DFT results

According to HSE06, PtCoF6 (R-3, no. 148) has a unit cell volume (hexagonal axes) of 312.4 Å³ and a number of formula units Z of 3.